compound	symmetry	functional	result
Ag2B2Se3Te	P1	PBEsol	unit cell volume 313.7 Å³; number of formula units Z 2
GdRu2Si2	I4/mmm	PBEsol	unit cell volume 164.3 Å³; number of formula units Z 2; volume per atom 16.43 Å³
AgClK2	Cmcm	GAM	unit cell volume (Z = 4) 582.6 Å³; volume per atom 36.41 Å³
Cu3Nb2Ni	P6_3/mmc	MACE-MPA-0 (machine-learned potential)	unit cell volume (Z = 2) 164.7 Å³
In3La	Pm-3m	PBEsol	unit cell volume 104.1 Å³; number of formula units Z 1
CuScO	R3	r²SCAN	unit cell volume (hexagonal axes) 2827 Å³; number of atoms in the cell 216
4H-SiC	P63mc	LDA	unit cell volume (Z = 4) 82.13 Å³
BiLuO6Te	P-31c	PBE	unit cell volume 261.7 Å³; number of formula units Z 2; volume per atom 14.54 Å³
CuHfInPt	F-43m	PBEsol	unit cell volume (Z = 4) 267.1 Å³
AsLi2NaO4	Pmn2_1	r²SCAN	unit cell volume 181.9 Å³; number of atoms in the cell 16
simple cubic Sb	-	MACE-MPA-0 (machine-learned potential)	unit cell volume (1 atom) 29.97 Å³; volume per atom 29.97 Å³
HgSe3TeZn3	R3m	r²SCAN+rVV10	unit cell volume (hexagonal axes) 607.9 Å³; number of formula units Z 3; volume per atom 25.33 Å³
LuO(OH)	P21/m	r²SCAN+D4	unit cell volume 82.08 Å³; number of formula units Z 2; volume per atom 10.26 Å³
Y8Ir3Pd21	Fm-3m	r²SCAN	unit cell volume (256 atoms) 4372 Å³
Co2Fe2NiPd	P4/mmm	EAM (force field)	unit cell volume (6 atoms) 71.41 Å³; volume per atom 11.90 Å³
BP	P4_2/mnm	PBEsol	unit cell volume (Z = 4) 97.62 Å³
Mg2Hg3Zn2Te7	R3m	SevenNet-0 (machine-learned potential)	unit cell volume (hexagonal axes, Z = 3) 1427 Å³
AlKS2	I4/mcm	r²SCAN	unit cell volume 368.3 Å³; number of atoms in the cell 16
Mg4NiRhCo2Sb4	I222	PBEsol	unit cell volume 437.5 Å³; number of formula units Z 2
Ag4BaMg2	I4/mmm	PBEsol	unit cell volume (14 atoms) 301.8 Å³; volume per atom 21.55 Å³
BaBiO3	Pm	r²SCAN	unit cell volume (30 atoms) 498.0 Å³
Sc2In2GaN5	Imm2	SevenNet-0 (machine-learned potential)	unit cell volume 237.2 Å³; number of atoms in the cell 20
Ba2Co9O14	R-3	r²SCAN+U	unit cell volume (hexagonal axes, 75 atoms) 816.0 Å³
cubic CdSe	F-43m	vdW-DF3-opt2	unit cell volume 232.1 Å³; number of formula units Z 4